We ran HSE on O6 Sc2 Te1 (P321) and found that its clamped-ion dielectric permittivity ε(∞) is 3.77, its refractive index is 1.94, its double refraction is 0.055, its sub-bandgap reflectance is 0.102 and its electronic polarizability is 12.2 Å³ per formula unit.
When F2 Mo1 O2 (Pmc21) is calculated with HSE, the clamped-ion dielectric permittivity ε(∞) is 2.46, the refractive index is 1.57, the double refraction is 0.291, the sub-bandgap reflectance is 0.049 and the electronic polarizability is 7.67 Å³ per formula unit.
We ran r2SCAN and r2SCAN+rVV10 on P3 Rb2 (Fmmm) and found that its clamped-ion dielectric permittivity ε(∞) is 4.43, its ionic contribution to the dielectric constant is 2.52, its refractive index is 2.10, its double refraction is 0.308, its sub-bandgap reflectance is 0.127 and its electronic polarizability is 19.8 Å³ per formula unit.
We ran HSE on Cr5 O12 (Pbcn) and found that its clamped-ion dielectric permittivity ε(∞) is 4.71, its refractive index is 2.17, its double refraction is 0.027, its sub-bandgap reflectance is 0.136 and its electronic polarizability is 26.7 Å³ per formula unit.
We ran HSE on Ag1 Co1 F8 Ni2 (Cmmm) and found that its clamped-ion dielectric permittivity ε(∞) is 4.48, its refractive index is 2.12, its double refraction is 1.150, its sub-bandgap reflectance is 0.128 and its electronic polarizability is 18.6 Å³ per formula unit.
We ran HSE on K2PO3F (Pnma) and found that its clamped-ion dielectric permittivity ε(∞) is 2.13, its refractive index is 1.46, its double refraction is 0.023, its sub-bandgap reflectance is 0.035 and its electronic polarizability is 7.40 Å³ per formula unit.
When LaGaZrO5 (C2/c) is calculated with HSE, the clamped-ion dielectric permittivity ε(∞) is 3.81, the refractive index is 1.95, the double refraction is 0.075, the sub-bandgap reflectance is 0.104 and the electronic polarizability is 12.9 Å³ per formula unit.
When I1 Na1 Ni1 O6 (P312) is calculated with r²SCAN, the clamped-ion dielectric permittivity ε(∞) is 4.84, the ionic contribution to the dielectric constant is 3.63, the refractive index is 2.20, the double refraction is 0.784, the sub-bandgap reflectance is 0.141 and the electronic polarizability is 14.7 Å³ per formula unit.
We ran HSE on Mg3V4(PO4)6 (P-1) and found that its clamped-ion dielectric permittivity ε(∞) is 3.12, its refractive index is 1.77, its double refraction is 0.041, its sub-bandgap reflectance is 0.077 and its electronic polarizability is 40.2 Å³ per formula unit.
When Mg2GeO4 (Pnma) is calculated with r²SCAN, the clamped-ion dielectric permittivity ε(∞) is 3.00, the lowest optical phonon frequency is 79 cm^-1, the highest zone-centre phonon wavenumber with the longitudinal-optical (LO) correction is 869 cm^-1 and the 1/ε∞ − 1/ε_0 is 0.200.
When In1 Te3 Y1 (Ama2) is calculated with r2SCAN and r2SCAN+rVV10, the clamped-ion dielectric permittivity ε(∞) is 7.64, the ionic contribution to the dielectric constant is 4.34, the refractive index is 2.76, the double refraction is 0.470, the sub-bandgap reflectance is 0.220 and the electronic polarizability is 31.0 Å³ per formula unit.
We ran r2SCAN+U and HSE06 on F6 K1 Ni1 Rb2 (I4/mmm) (remark: has imaginary modes) and found that its clamped-ion dielectric permittivity ε(∞) is 2.21, its ionic contribution to the dielectric constant is 4.91, its refractive index is 1.49, its double refraction is 0.021, its sub-bandgap reflectance is 0.038 and its electronic polarizability is 11.4 Å³ per formula unit.
When Cu2CdGeSe2S2 (Fmm2) is calculated with r²SCAN, the clamped-ion dielectric permittivity ε(∞) is 9.60, the ionic contribution to the dielectric constant is 2.82, the refractive index is 3.10, the double refraction is 0.177, the sub-bandgap reflectance is 0.262 and the electronic polarizability is 30.3 Å³ per formula unit.
We ran HSE on As1 Sb1 Se1 Sn1 (R3m) and found that its clamped-ion dielectric permittivity ε(∞) is 7.61, its refractive index is 2.76, its double refraction is 0.933, its sub-bandgap reflectance is 0.219 and its electronic polarizability is 23.3 Å³ per formula unit.
We ran HSE on Pb(AsF6)F (P-1) and found that its clamped-ion dielectric permittivity ε(∞) is 2.53, its refractive index is 1.59, its double refraction is 0.034, its sub-bandgap reflectance is 0.052 and its electronic polarizability is 9.20 Å³ per formula unit.
We ran HSE on Ca3Fe2N4 (Imm2) and found that its clamped-ion dielectric permittivity ε(∞) is 5.75, its refractive index is 2.40, its double refraction is 0.641, its sub-bandgap reflectance is 0.169 and its electronic polarizability is 21.4 Å³ per formula unit.
When Bi1 Ga1 O3 (Pc) is calculated with r²SCAN, the clamped-ion dielectric permittivity ε(∞) is 5.04, the lowest optical phonon frequency at Γ is 54 cm^-1, the highest zone-centre phonon wavenumber with the longitudinal-optical (LO) correction is 721 cm^-1 and the mean polar phonon frequency is 89 cm^-1.
When Ag1 B1 S2 (R3c) is calculated with r²SCAN, the clamped-ion dielectric permittivity ε(∞) is 5.10, the ionic contribution to the dielectric constant is 1.48, the refractive index is 2.26, the double refraction is 0.375, the sub-bandgap reflectance is 0.149 and the electronic polarizability is 11.7 Å³ per formula unit.
We ran r²SCAN on Li4Ca(BO3)2 (Pnnm) and found that its clamped-ion dielectric permittivity ε(∞) is 2.61, its ionic contribution to the dielectric constant is 6.49, its refractive index is 1.62, its double refraction is 0.092, its sub-bandgap reflectance is 0.055 and its electronic polarizability is 10.7 Å³ per formula unit.
When Nb1 O3 Rb1 (Cc) is calculated with r²SCAN, the clamped-ion dielectric permittivity ε(∞) is 4.39, the lowest optical phonon frequency at Γ is 29 cm^-1, the highest zone-centre phonon wavenumber with the longitudinal-optical (LO) correction is 843 cm^-1 and the mean polar phonon frequency is 128 cm^-1.
When LiUO2(AsO4)·4H2O (P4/n) is calculated with r2SCAN and r2SCAN+rVV10, the clamped-ion dielectric permittivity ε(∞) is 2.64, the ionic contribution to the dielectric constant is 3.67, the refractive index is 1.63, the double refraction is 0.088, the sub-bandgap reflectance is 0.057 and the electronic polarizability is 18.7 Å³ per formula unit.
We ran r²SCAN on Al2 Be1 O4 (Pnma) (structure relaxed with r2SCAN+rVV10) and found that its clamped-ion dielectric permittivity ε(∞) is 2.99.
We ran HSE on ThOS (P4/nmm) and found that its clamped-ion dielectric permittivity ε(∞) is 6.32, its refractive index is 2.51, its double refraction is 0.073, its sub-bandgap reflectance is 0.186 and its electronic polarizability is 8.18 Å³ per formula unit.
When Bi1 Ca1 F1 O2 (P21/m) is calculated with HSE, the clamped-ion dielectric permittivity ε(∞) is 3.62, the refractive index is 1.90, the double refraction is 0.182, the sub-bandgap reflectance is 0.097 and the electronic polarizability is 9.37 Å³ per formula unit.